DFT results

formula  symmetry  theory  remark  result
Bi2Mn2Fe2O9  P2_1/c  r²SCAN  -  magnetic moment 0.00 μB/formula unit
Cs2CoSe2  Ibam  GGA-PBE  not the ground state  total magnetic moment 3.00 μB/formula unit
Ti2FeB6  R-3m  HSE  another spin order may be lower  magnetic moment 4.17 μB/formula unit
Fe2Pd3Zn  P4/mmm  PBEsol+SOC  another spin order may be lower  net moment per formula unit 6.69 μB